Co2O(PO4) [C2/c], transition: Néel
functional: r2SCAN fit to orders
Néel temperature in the mean-field approximation from a fit to the energies of magnetic configurations: 886 K
Weiss temperature θ from a fit to spin-configuration energies: -360 K
magnon band width W_mag (fit to spin configurations): 164 meV
spin-wave speed c from a spin model fitted to the energies of magnetic orderings: 35.7 km/s